Calculated properties

Task: estimate the r2SCAN result for TlNdSe2 in R-3m (remark: not the ground state).
Answer: total magnetic moment 3.0 μB per formula unit

Task: estimate the PBE+U result for WVKO6 in Ima2.
Answer: magnetic moment 0.00 μB per formula unit

Q: What does HSE06 give for GaZnFe4 in C2/m?
A: The magnetic moment per formula unit is 10.33 μB.

Q: What does r2SCAN+rVV10 give for Pu3CrTl4S8 in R-3m?
A: The total magnetic moment is 18.00 μB/formula unit.

Q: What does r2SCAN give for SnTe3O8 in Ia-3?
A: The magnetic moment per formula unit is 0.00 μB.

Task: estimate the r2SCAN result for Fe2Mo Laves phase.
Answer: magnetic moment 5.36 μB/formula unit

Q: What does PBEsol give for VNbB4 in Immm?
A: The total magnetic moment is 0.00 μB/formula unit.

Task: estimate the BLYP result for Mo2CaO6 in C2/m (remark: another spin order may be lower).
Answer: magnetic moment per formula unit 2.00 μB

Task: estimate the r2SCANh result for KCo2Se3 in P21/m.
Answer: total spin moment per formula unit 0.00 μB

Task: estimate the r2SCAN result for V3Ta2Ge in P6_3/mmc.
Answer: net moment per formula unit 0.00 μB

Q: What does revPBE give for CuFeOSe in P3m1 (remark: not the ground state)?
A: The magnetic moment is 4.33 μB per formula unit.

Task: estimate the r2SCAN result for Be2MoNb4Si in I4/mcm.
Answer: magnetic moment per formula unit 0.00 μB

Q: What does r2SCAN+rVV10 give for GeMo2O7 in P2_1 (remark: the magnetic order is undecided)?
A: The total magnetic moment is 0.08 μB per formula unit.

Task: estimate the HSEsol result for Cs2CuGaCl6 in Fm-3m.
Answer: net moment 0.00 μB/formula unit

Task: estimate the r2SCAN+rVV10 result for AsSeI in P3m1.
Answer: net magnetic moment 0.00 μB per formula unit

Q: What does r2SCAN give for VZn2BiO6 in Pnma?
A: The total magnetic moment per formula unit is 0.00 Bohr magnetons.